First-principles data

| Compound | Symmetry | Method | Remark | Result |
|---|---|---|---|---|
| Ti4SiCN2 | Pmm2 | r2SCAN meta-GGA | - | volume of the conventional unit cell 103.6 Å³; number of formula units Z 1; volume per atom 12.95 Å³ |
| intermetallic Nb₆FePt | Pm-3, #200 | r2SCAN meta-GGA | - | unit-cell volume (8 atoms) 136.0 Å³ |
| CdAlSbSe | R3m, #160 | optB88-vdW | - | unit cell volume (hexagonal axes, 12 atoms) 360.0 Å³; volume per atom 30.00 Å³ |
| Ni₄TiGeO₈ | F-43m, #216 | HSE06 hybrid DFT | - | conventional cell volume (56 atoms) 567.8 Å³ |
| intermetallic Sc₂Pd₂Pb | P4/mbm, #127 | HSEsol+SOC | - | cell volume V 188.7 Å³; number of formula units Z 2; volume per atom 18.87 Å³ |
| niobium selenide (Nb₂Se) | P4/nmm, #129 | rev-vdW-DF2 | - | volume of the conventional unit cell 113.3 Å³; number of atoms in the cell 6 |
| magnesium platinum palladium antimonide (MgPt₄PdSb) | P4/mmm, #123 | DFT (PBEsol) | - | volume of the conventional unit cell (Z = 1) 116.3 Å³ |
| metacinnabar (HgS) | - | HSE06 hybrid DFT | - | cell volume 208.3 Å³; number of atoms in the cell 8 |
| TiNb10 | C2/m | r2SCAN meta-GGA | - | cell volume 394.5 Å³; number of formula units Z 2 |
| L12 TiZn₃ | Pm-3m, #221 | r2SCAN meta-GGA | - | cell volume (4 atoms) 58.46 Å³; volume per atom 14.61 Å³ |
| intermetallic CaCdLaAg | P4mm, #99 | BEEF-vdW | - | conventional cell volume (4 atoms) 115.8 Å³; volume per atom 28.95 Å³ |
| intermetallic TiNb₄ | I4/m, #87 | PET-MAD-S 1.6 (machine-learned potential) | - | conventional cell volume (10 atoms) 180.4 Å³ |
| tantalum titanium tin sulfide (TaTi₂SnS₈) | P2/m, #10 | BEEF-vdW | - | cell volume 267.5 Å³; number of atoms in the cell 12; volume per atom 22.29 Å³ |
| In₂GaAl₃As₄Sb₂ | Cm, #8 | r2SCAN meta-GGA | - | unit cell volume (24 atoms) 641.9 Å³; volume per atom 26.74 Å³ |
| SiCN₂H₅BrCl₂ | Pmm2, #25 | rev-vdW-DF2 | - | cell volume (Z = 1) 179.6 Å³ |
| zirconium telluride (ZrTe₃) | P2₁/m, #11 | r2SCAN+rVV10 | - | unit cell volume (Z = 2) 236.1 Å³ |
| SiTe₃ | Pnma, #62 | r2SCAN meta-GGA | - | volume of the conventional unit cell (Z = 4) 568.2 Å³; volume per atom 35.51 Å³ |
| Mg₂SiGeSe₆ | R3, #146 | rMS-RPBEl | doubtful: the cell isn't fully relaxed | unit cell volume (hexagonal axes) 670.5 Å³; number of atoms in the cell 30; volume per atom 22.35 Å³ |
| Li3YBr6 | C2/m | r2SCAN+rVV10 | - | unit cell volume 510.0 Å³; number of atoms in the cell 20 |
| silver sodium indium telluride (AgNaIn₂Te₄) | Pmm2, #25 | DFT (PBEsol) | - | unit cell volume 278.9 Å³; number of atoms in the cell 8; volume per atom 34.86 Å³ |
| sodium indium ruthenium hydride (NaInRuH₆) | P312, #149 | DFT-LDA | - | cell volume 97.52 Å³; number of formula units Z 1 |
| sodium strontium tungsten oxide (NaSr₂WO₆) | P2₁/c, #14 | r2SCAN meta-GGA | - | volume of the unit cell (20 atoms) 278.0 Å³ |
| rubidium-intercalated graphite (RbC₈) | - | optB88-vdW | - | unit cell volume (72 atoms) 963.4 Å³ |
| ScGaP₂O₈ | P-4, #81 | MACE-MPA-0 (machine-learned potential) | - | volume of the unit cell 216.5 Å³; number of atoms in the cell 12 |